Calculated properties

With HSE03, we obtain for CuKSe (No. 63) a computed E_gap of 2.49 eV.
With r2SCAN meta-GGA, we obtain for AlSbO4 (No. 155) a computed E_gap of 2.55 eV.